DFT results

r²SCAN run on Sc3RhGa3Ge2 (P-62m), (11-20) surface, ending in 2 Ga over RhGe2 finished: vacuum work function = 4.5 eV
r2SCAN+rVV10 run on Sr2Pd2Sn (C2/c), (100) surface finished: surface energy = 0.8 J/m²
r²SCAN run on tetragonal Cr3VW4 (P4/mmm) finished: unscreened Drude ħω_p = 5.35 eV, minimum unscreened plasma energy over polarizations = 5.03 eV, lowest plasmon energy = 12.36 eV, total solar absorptance of an opaque surface = 38 %, VLT (10 nm film) = 14 %, hyperbolic bandwidth = 0.00 eV
HSE run on monoclinic CoITe2 (C2/m) finished: theoretical band gap = 0.0 eV